DFT results

formula & symmetry & method & result \\
\hline
MnFePt6 intermetallic & P4/mmm, no. 123 & PET-OMat-S (machine-learned potential) & volume of the conventional unit cell (Z = 1) 120.1 Å³ \\
InGaP2 & R-3m & GGA-PBEsol & unit cell volume (hexagonal axes, 12 atoms) 220.2 Å³ \\
C7H12Cl3NO4S & P-1 & r²SCAN+rVV10 & unit cell volume (Z = 2) 613.2 Å³ \\
3R-silver nickelate & - & PET-OMat-S (machine-learned potential) & volume of the unit cell (hexagonal axes) 143.8 Å³; number of formula units Z 3 \\
Cd2OSe & I-42d & MACE-MPA-0 (machine-learned potential) & cell volume V 356.0 Å³; number of atoms in the cell 16 \\
Sr4Ti3Nb2O15 (strontium titanium niobium oxide) & R-3m, no. 166 & r²SCAN & cell volume V (hexagonal axes) 909.4 Å³; number of atoms in the cell 72 \\
Mg3Au2In intermetallic & P4/mmm, no. 123 & r²SCAN & unit-cell volume (Z = 1) 115.6 Å³ \\
SrCa3Li2 intermetallic & P4mm, no. 99 & PET-MAD-S 1.6 (machine-learned potential) & conventional cell volume 224.3 Å³; number of formula units Z 1; volume per atom 37.38 Å³ \\